Compound; Space group; Case; Method; Remark; Result
LaCuO3(100) surface; Pbcm, No. 57; t_film = 8.0 Å; DFT-PBEsol; -; surface electron affinity χ 4.33 eV
RbHgScF6; P312; -1.2% uniaxial strain along [11-20]; DFT-PBEsol; -; "elastic strain energy 0.223 meV atom⁻¹; longitudinal stress in uniaxial tension (+) or compression (−) -0.300 GPa"
ThMo6S8; R-3; -; DFT (r2SCAN); -; "DOS effective mass md* of the conduction band 2.3 m_e; effective density of states in the conduction band at 300 K 8.8e+19 cm⁻³; energy difference between the first and second conduction bands 0.00 eV; hole effective mass 1.7 m_e; hole DOS effective mass 5.9 m_e; 300 K effective density of valence-band states NV 3.6e+20 cm⁻³"
pyrite-type palladium diselenide; -; -; DFT-PBEsol; -; "polycrystalline P-wave velocity 4.170 km s⁻¹; transverse acoustic velocity vT in polycrystalline form 1.805 km s⁻¹; Debye temperature from elastic constants 225.9 K"
Ca3Mg7Rh4; C2/m, No. 12; -; DFT (r2SCAN); -; "ε1 at 633 nm -9.2; imaginary part of the dielectric constant at a wavelength of 633 nm 16"
KSc(CO3)2; R-3, No. 148; -; r2SCAN, from the elastic constants; -; "polycrystalline longitudinal sound velocity 5.71 km s⁻¹; polycrystalline shear wave velocity vs 3.13 km s⁻¹; Debye temperature (TD) derived from the elastic tensor 403 K"
BaTa2O3(PO4)2; R-3m, No. 166; conduction electrons; r2SCAN with spin–orbit coupling; -; maximum PF/τ at 300 K with a Seebeck coefficient of at least 100 μV/K in magnitude 4.7 ×10¹⁰ W/(m K² s)
film of PtGe(001) on BiGaO3(001); -; -; r2SCAN+rVV10; this method failed a lab check: work of separation; interface separation energy 0.82 J m⁻²